Simulation summary

With r²SCAN, we obtain for AlIn3Sr2 in Cm an enthalpy of formation of -0.52 eV/atom.

With r²SCAN+U, we obtain for NpFeZn2O6 in P-1 a convex hull distance ΔE_hull of 104 meV per atom, a density of 7.28 g/cm³ and a DFT+SOC formation energy of -2.231 eV/atom.

With r²SCAN, we obtain for α-GaO(OH) in Pnma (at 600 K) a cutoff frequency for 50% of the phonon heat transport of 92 cm⁻¹ and a cutoff frequency for 90% of the phonon heat transport of 283 cm⁻¹.

With r²SCAN+rVV10, we obtain for P-3m1 Pd3P2S8(0001) on R-3m Ba2NF(0001) an interfacial work of separation of 0.276 J/m2 and a minimum interfacial distance of 3.08 Å.